Simulation summary

r²SCAN gives WAlO4 (space group C2/m, No. 12) (temperature: 300) a lattice thermal conductivity along [001] at 300 K obtained by solving the BTE with r2SCAN force constants of 27.73 W/m-K.
r²SCAN gives Ga2ZnGeN4 (space group Pmn21, No. 31) (temperature: 300) a lattice thermal conductivity along [001] at 300 K obtained by solving the BTE with r2SCAN force constants of 98.01 W/m-K.
r²SCAN predicts that VLi3S4 (space group I-42m, No. 121) (temperature: 300, grain: 20) has a lattice thermal conductivity along [001] at 300 K obtained by solving the BTE with r2SCAN force constants of 4.06 W/m-K.
r²SCAN+rVV10 gives ordered Mg0.25Zn0.75S (space group I-42m, No. 121) (temperature: 300) a lattice thermal conductivity along [001] at 300 K obtained by solving the BTE with r2SCAN force constants of 19.55 W/m-K.